1. BiInTe2 (R3m, #160), Bi on the In site (Bi_In), in the growth limit that most favours this defect: r2SCAN+rVV10 with HSE06 band edges (remark: further charges may be stable; The perfect crystal gains by a distortion that a defect or a carrier set off in another calculation, so it is probably unstable at 0 K, and these numbers are for the undistorted form) defect formation energy at the valence band maximum (q = 0) -0.04 eV
2. γ-silicon nitride, vacancy on the Si sublattice (V_Si), Wyckoff position 16d at (0.5, 0.5, 0.5), chemical potential limit that minimizes the defect formation energy: r2SCAN with HSE06 band edges defect formation energy at the valence band maximum (q = +3) 6.26 eV
3. La4Zr3O12 (P1), F on O's site, site 1a at 0.66 0.49 0.18, in the growth that favours it most: r2SCAN with HSE06 band edges defect formation energy at the valence band maximum (q = +1) -3.92 eV, defect formation energy at the valence band maximum (q = 0) 0.60 eV, defect formation energy at the valence band maximum (q = -1) 5.92 eV
4. Y4Zr3O12 (P-1, #2), Mg atom occupying an Y lattice site (Mg_Y), 2i site, fractional coordinates 0.3, 0.13, 0.61, growth regime where this defect forms most readily: r2SCAN with HSE06 band edges (remark: further charges may be stable) defect formation energy at the valence band maximum (q = +1) 1.52 eV, defect formation energy at the valence band maximum (q = 0) 2.37 eV, defect formation energy at the valence band maximum (q = -1) 3.46 eV
5. fluoroperovskite cesium calcium fluoride, La atom occupying a Ca lattice site (La_Ca), in the growth limit that most favours this defect: r2SCAN with HSE06 band edges (remark: further charges may be stable) defect formation energy at the valence band maximum (q = +1) -6.62 eV
6. Sr2MgTeO6 (C2/m, #12), La atom occupying a Sr lattice site (La_Sr), in the growth limit that most favours this defect: r2SCAN with HSE06 band edges (remark: further charges may be stable) defect formation energy at the valence band maximum (q = +1) -2.85 eV, defect formation energy at the valence band maximum (q = -1) 5.91 eV
7. nowackiite (Cu6Zn3As4S12), Al atom occupying a Zn lattice site (Al_Zn), in the growth limit that most favours this defect: r2SCAN with HSE06 band edges (remark: further charges may be stable) defect formation energy at the valence band maximum (q = +1) 0.17 eV, defect formation energy at the valence band maximum (q = 0) 1.09 eV, defect formation energy at the valence band maximum (q = -1) 2.00 eV
8. AlSiP (P3m1, #156), O atom occupying a P lattice site (O_P), 1b site (1/3, 2/3, 0.09), under the growth conditions most favorable for the defect: r2SCAN with HSE06 band edges defect formation energy at the valence band maximum (q = +1) 1.40 eV, defect formation energy at the valence band maximum (q = 0) 2.58 eV, defect formation energy at the valence band maximum (q = -1) 4.31 eV